Calculated properties

r2SCAN+rVV10 predicts that C₂₆H₂₀N₄O₁₈Tb₂ (P1̄, no. 2) has a K/G of 2.81, a longitudinal sound velocity of 3.85 km s⁻¹, a transverse sound velocity of 1.89 km s⁻¹, an average sound velocity of 2.12 km s⁻¹, a Debye characteristic temperature of 294 K and a κ_min of 0.92 W m⁻¹ K⁻¹.
Boltzmann equation in PET-MAD, on a structure that the potential relaxed and DFT didn't gives ZnGe₂Se (R3m, no. 160) (temperature: 300, grain: 20) an average lattice thermal conductivity at 300 K from the Boltzmann transport equation with a machine-learned potential of 18.57 W m⁻¹ K⁻¹, a phonon thermal conductivity in the direction of highest conductivity at 300 K from Boltzmann transport calculations with an ML potential of 19.39 W m⁻¹ K⁻¹, a κL along the lowest-κ direction at 300 K (MLIP, BTE) of 16.93 W m⁻¹ K⁻¹, a ratio of largest to smallest principal lattice thermal conductivity at 300 K from the phonon Boltzmann equation with a machine-learnt potential of 1.15, an isotopically pure mean κL at 300 K (MLIP, BTE) of 19.85 W m⁻¹ K⁻¹ and an avg. phonon linewidth/frequency (300 K, BTE, ML potential) of 0.79 %.
DFT-r2SCAN gives AgPt2S3 (P-3m1) a mean atomic volume of 19 Å3/atom.
DFT-r2SCAN predicts that BaSrAuGe₃ (Fmmm, no. 69) has a Bader partial charge averaged over Ba sites of 1.25 e, a Bader partial charge averaged over Sr sites of 1.45 e, a Bader partial charge averaged over Au sites of -1.00 e and a Bader partial charge averaged over Ge sites of -0.57 e.
DFT-r2SCAN predicts that BaY₂O₂ (I4/mmm, no. 139) has a mean atomic volume of 29 Å3/atom.
DFT-r2SCAN gives La₂Ni₂Sn (C2/c, no. 15) a Bader partial charge averaged over La sites of 1.27 e, a Bader partial charge averaged over Ni sites of -0.81 e and a Bader partial charge averaged over Sn sites of -0.92 e.
DFT-r2SCAN gives VMnRuPt (Pmmm) a Bader volume averaged over V sites of 9.7 Å3, a Bader volume averaged over Mn sites of 10.3 Å3, a Bader volume averaged over Ru sites of 16.8 Å3 and a Bader volume averaged over Pt sites of 19.3 Å3.
DFT-HSE06 predicts that NaMgAs (P-6m2) has a calculated bandgap energy of 0.4 eV.
r2SCAN+rVV10 with HSE06 band edges predicts that CaF₂(111) [Fm3̄m] on top of Ba₂ZnAs₂(110) [Ibam] has a VBO (film relative to the substrate) of -6.97 eV and a CBO (film relative to the substrate) of 1.41 eV.
DFT-r2SCAN predicts that Cu₃CrS₄ (P4̄3m, no. 215) has a K0 of 45 GPa.
DFT-r2SCAN predicts that La₂AgSn (Fm3̄m, no. 225) has an ε′(633 nm) of 1.5 and an Im(ε) at 633 nm of 19.
DFT-r2SCAN predicts that orthorhombic europium(III) fluoride has an rms displacement of Eu along the a axis at 298 K of 0.067 angstrom, a root-mean-square displacement of europium atoms along b at 298 K of 0.063 angstrom, a square root of the c-axis mean-square displacement (MSD) of Eu at 298 K of 0.073 angstrom, an rms displacement of F along the a axis at 298 K of 0.093 angstrom, a root-mean-square displacement of fluorine atoms along b at 298 K of 0.097 angstrom and a square root of the c-axis mean-square displacement (MSD) of F at 298 K of 0.100 angstrom.
DFT-r2SCAN predicts that a disordered solid solution of Cu₂Zn₀.₅Co₀.₅GeS₄ (I4̄2m, no. 121) has a mean atomic volume of 18 Å3/atom.
r2SCAN+rVV10 gives Rb3HgNp3S8 (C2/m) an electronic density of states at the Fermi level N(EF) of 0.30 per eV per atom.
HSE06 + spin-orbit coupling gives ScCuGe (P6̄2m, no. 189) a 300 K intrinsic carrier concentration of 4.8e+20 cm⁻³, a 600 K intrinsic carrier concentration of 5.2e+20 cm⁻³ and a 900 K intrinsic carrier concentration of 5.9e+20 cm⁻³.
r2SCAN shifted to the HSE06 gap predicts that Li₄BeH₆ (Cc, no. 9) has a static index of refraction (electronic only) of 1.71, an electronic dielectric constant of 2.91, a refractive index n (λ = 589 nm) of 1.74, a birefringence in the long-wavelength limit of 0.024, a double refraction for 589 nm light of 0.027 and an Abbe coefficient of 27.
DFT-r2SCAN gives amorphous La39Si36Al25 oxide (remark: a learned potential made the glass) a static dielectric constant of 12.783.
DFT-r2SCAN predicts that Sc2AuSi2 (P4/mbm) has a Sc-site Vzz of -2.62 ×10²¹ V/m², an EFG asymmetry parameter η at the Sc site of 0.53, an absolute value of eQV_zz/h at the scandium nucleus of 13.9 MHz, a highest zero-field quadrupole resonance frequency of the Sc nuclei of 2.90 MHz and a Si-site Vzz of -3.43 ×10²¹ V/m².
DFT-r2SCAN gives CoSi (cobalt monosilicide) (Pnma, no. 62) a lowest optical-branch frequency at the BZ center (negative for an imaginary mode) of 153.1 cm⁻¹.
DFT-r2SCAN gives U₅Ge₄ (P6₃/mcm, no. 193) an enthalpy of formation of -0.4 eV per atom.
DFT-HSE06 predicts that Ag₇CoF₁₂ (P1̄, no. 2) has a calculated bandgap energy of 0.9 eV.
DFT-r2SCAN predicts that the a-Al₂O₃–GaPt interface (remark: a learned potential made the glass; this method failed a lab check: effective work function on HfO₂) has a Φm,eff of 4.33 eV.
r2SCAN shifted to the HSE06 gap gives Na₃USn₂S₆ (C2/m, no. 12) a static index of refraction (electronic only) of 2.68, an electronic dielectric constant of 7.20, a refractive index n (λ = 589 nm) of 3.08, a birefringence in the long-wavelength limit of 0.416, a double refraction for 589 nm light of 0.747 and a photon energy hν at the 1 per micron onset of direct absorption of 1.76 eV.
DFT-r2SCAN predicts that langbeinite (sulfate of potash magnesia) has a S-site Vzz of 0.65 ×10²¹ V/m², an EFG asymmetry parameter η at the S site of 0.94, an absolute value of eQV_zz/h at the sulfur nucleus of 1.09 MHz and a highest zero-field quadrupole resonance frequency of the S nuclei of 0.619 MHz.
DFT-r2SCAN predicts that Ba₂BiScO₅ (Cmc2₁, no. 36) has an index of refraction for a-polarized light of 2.263, a refractive index for polarisation parallel to the b-axis of 2.150 and a nc of 2.071.
TASK gives W₂Ta₃Ni (Cm, no. 8) a calculated bandgap energy of 0.0 eV.
DFT-r2SCAN gives TiTaIrPt (I4̄m2, no. 119) a Ti-site Vzz of 1.40 ×10²¹ V/m², an EFG asymmetry parameter η at the Ti site of 0.01, an absolute value of eQV_zz/h at the titanium nucleus of 8.36 MHz and a highest zero-field quadrupole resonance frequency of the Ti nuclei of 1.79 MHz.
r2SCAN+rVV10 gives amorphous Si-B-O (cation ratio Si:B = 85:15) (remark: a learned potential made the glass) a longitudinal acoustic (LA) sound velocity vLA of 5.36 km s⁻¹ and a transverse elastic wave velocity of 3.22 km s⁻¹.
SevenNet-0 (machine-learned potential) predicts that InGa₅P₅Sb (P3m1, no. 156) (-1.2% biaxial strain in the (0001) plane) has a lowest optical-branch frequency at the BZ center (negative for an imaginary mode) of 29.86 cm⁻¹.
r2SCAN with HSE06 band edges gives N on O's site in tetragonal SrSnO3 (I4/mcm) (site 4a at 0 0 0.25, in the growth that favours it most) a formation energy at the VBM for charge state +3 of -0.34 eV, a formation energy at the VBM for charge state +2 of 0.57 eV, a formation energy at the VBM for charge state +1 of 1.64 eV, a formation energy at the VBM for charge state 0 of 3.00 eV and a formation energy at the VBM for charge state -1 of 5.31 eV.
DFT-r2SCAN predicts that FeRh₁₈Zn₁₀B₈ (P4/mbm, no. 127) has a volume scaling exponent of the magnetic moment of 0.47 and a K of 216 GPa.
r2SCAN + spin-orbit coupling predicts that Fr₂YCuCl₆ (Fm3̄m, no. 225) has a spin-orbit-induced spin splitting in the valence band of 0.00 meV, a valence-band spin-splitting constant of 0.00 eV Å, a CB spin splitting of 0.00 meV and a spin-splitting coefficient α for conduction electrons of 0.00 eV Å.